DFT results

1. Co₃Mn [P4/mmm, tetragonal]: MEAM (force field) unit-cell volume (8 atoms) 89.68 Å³
2. La₃₁Pb [Pm3̄m, cubic]: r2SCAN volume of the conventional unit cell (Z = 1) 1162 Å³
3. NaMg3ZnPAs2 [Pmm2]: LDA unit cell volume 170.5 Å³, number of atoms in the cell 8, volume per atom 21.31 Å³
4. Mg₃O₅Ta [P3, trigonal]: r2SCAN unit-cell volume (Z = 6) 557.3 Å³
5. NbF₅ (niobium(V) fluoride) [C2/m, monoclinic]: r2SCAN cell volume V 689.8 Å³, number of formula units Z 8
6. AuGaTe₂ [I4̄2d, tetragonal]: HISS cell volume 471.6 Å³, number of formula units Z 4
7. AgAlCd₂Te₄ [I4̄2m, tetragonal]: r2SCAN conventional cell volume 527.1 Å³, number of atoms in the cell 16
8. C₄SiTaZr₂ [P3m1, trigonal]: PBEsol cell volume V 112.3 Å³, number of formula units Z 1, volume per atom 14.04 Å³
9. TiSiO₄ (titanium orthosilicate) [Pmma, orthorhombic]: LDA cell volume V 241.8 Å³, number of atoms in the cell 12
10. ScGa2AlO6 [R3]: SevenNet-0 (machine-learned potential) unit cell volume (hexagonal axes, 30 atoms) 306.2 Å³, volume per atom 10.21 Å³
11. Cs4V2O7 [C2/m]: r2SCAN+U cell volume V (26 atoms) 567.8 Å³, volume per atom 21.84 Å³
12. F₆MoPb [R3̄, rhombohedral]: vdW-DF (remark: doubtful: it relaxed to a cell whose proportions differ from the given one's by over 8%) cell volume V (hexagonal axes) 407.5 Å³, number of atoms in the cell 24
13. B20 CoSi [P213]: HSE06+D3 conventional cell volume 84.24 Å³, number of atoms in the cell 8, volume per atom 10.53 Å³
14. inverse perovskite CInTi₃: r2SCAN cell volume V (Z = 1) 75.85 Å³
15. BaScAuTe3 [P21/m]: PET-OMAD-S (machine-learned potential) unit-cell volume 356.8 Å³, number of formula units Z 2
16. Mg₂O₃Zn [P3̄m1, trigonal]: r2SCAN conventional cell volume (6 atoms) 56.62 Å³, volume per atom 9.436 Å³
17. GeSnTe₂ [P4/mmm, tetragonal]: MACE-MPA-0 (machine-learned potential) cell volume V 119.6 Å³, number of formula units Z 1
18. Mo₆NbRu [P4/mmm, tetragonal]: PBEsol unit cell volume 123.0 Å³, number of atoms in the cell 8, volume per atom 15.37 Å³
19. Ag₃Br₄Li [C2/m, monoclinic]: GFN1-xTB (tight binding) cell volume (16 atoms) 375.6 Å³
20. Ga₇Pt₄ [Fd3̄m, cubic]: r2SCAN volume of the conventional unit cell 1632 Å³, number of formula units Z 8
21. BaTeSe [Imm2]: r2SCAN+rVV10 volume of the conventional unit cell (Z = 4) 422.9 Å³, volume per atom 35.24 Å³
22. Be₃La₂Si₃Th [I4₁md, tetragonal]: r2SCAN+rVV10 conventional cell volume 715.7 Å³, number of formula units Z 4
23. AgCo₄Nb₂W [Pmmm, orthorhombic]: r2SCAN unit cell volume (Z = 1) 107.2 Å³, volume per atom 13.40 Å³
24. CeSi (cerium monosilicide) [Pnma, orthorhombic]: vdW-DF2 conventional cell volume 206.3 Å³, number of formula units Z 4